Calculations on holes in CsH4LiN2 in P6222 with HSE06 + SOC (remark: The holes are so heavy that they may hop rather than move in bands, which the calculation assumes) yield a Seebeck coefficient at 900 K and a carrier concentration of 1e+18 cm⁻³ of 806 μV/K, a Seebeck coefficient at 900 K and a carrier concentration of 1e+19 cm⁻³ of 608 μV/K, a Seebeck coefficient at 900 K and a carrier concentration of 1e+20 cm⁻³ of 409 μV/K and a Seebeck coefficient at 900 K and a carrier concentration of 1e+21 cm⁻³ of 207 μV/K.
Calculations on holes in ordered inverse spinel zinc orthotitanate with HSE06 + SOC yield a Seebeck coefficient at 900 K and a carrier concentration of 1e+18 cm⁻³ of 827 μV/K, a Seebeck coefficient at 900 K and a carrier concentration of 1e+19 cm⁻³ of 629 μV/K, a Seebeck coefficient at 900 K and a carrier concentration of 1e+20 cm⁻³ of 430 μV/K and a Seebeck coefficient at 900 K and a carrier concentration of 1e+21 cm⁻³ of 233 μV/K.
Calculations on holes in CoAsS in P213 with r2SCAN + SOC (remark: The undoped crystal's own electrons and holes change the coefficient by 10 μV/K or more up to 10¹⁸ per cm³ at 900 K, and the second set's often at heavier doping and lower temperature too. Those values hang on the gap, and on giving electrons and holes the same relaxation time. r2SCAN usually makes a gap too narrow. HSE06 gives these bands a gap of 1.72 eV) yield a Seebeck coefficient at 900 K and a carrier concentration of 1e+18 cm⁻³ of 503 μV/K, a Seebeck coefficient at 900 K and a carrier concentration of 1e+19 cm⁻³ of 564 μV/K, a Seebeck coefficient at 900 K and a carrier concentration of 1e+20 cm⁻³ of 374 μV/K and a Seebeck coefficient at 900 K and a carrier concentration of 1e+21 cm⁻³ of 186 μV/K.
Calculations on holes in BaBeSiO4 in Cm with HSE06 + SOC yield a Seebeck coefficient at 900 K and a carrier concentration of 1e+18 cm⁻³ of 803 μV/K, a Seebeck coefficient at 900 K and a carrier concentration of 1e+19 cm⁻³ of 604 μV/K, a Seebeck coefficient at 900 K and a carrier concentration of 1e+20 cm⁻³ of 406 μV/K and a Seebeck coefficient at 900 K and a carrier concentration of 1e+21 cm⁻³ of 211 μV/K.